PBEsol+DMFT run on CaRhCl6 (space group R-3, #148), +1.12% shear strain between [0001] and [11-20] finished: Sommerfeld constant = 30.672 mJ/(mol K²)